Compound; Symmetry; Theory; μ_orb of the most magnetic atom (r2SCAN) [μ_B]
FeIr3; Pm-3m; r²SCAN with spin-orbit coupling in second variation; 0.075
K3Mn2OsH9; R-3m; r²SCAN with spin-orbit coupling in second variation; 0.028